{"formula": "CuAlTeSe", "sg": "I212121", "xc": "r2SCAN", "root-mean-square displacement of tellurium atoms along a at 298 K [angstrom]": 0.100, "rms displacement of Te along the b axis at 298 K [angstrom]": 0.095, "rms thermal displacement of Te atoms parallel to c at 298 K [angstrom]": 0.098, "root-mean-square displacement of selenium atoms along a at 298 K [angstrom]": 0.098, "rms displacement of Se along the b axis at 298 K [angstrom]": 0.098, "rms thermal displacement of Se atoms parallel to c at 298 K [angstrom]": 0.100}
{"formula": "LaPdSbO₆", "sg": "P312, trigonal", "xc": "r2SCAN", "rms thermal displacement of O atoms parallel to c at 298 K [angstrom]": 0.091, "rms displacement of O perpendicular to c at 298 K [angstrom]": 0.085}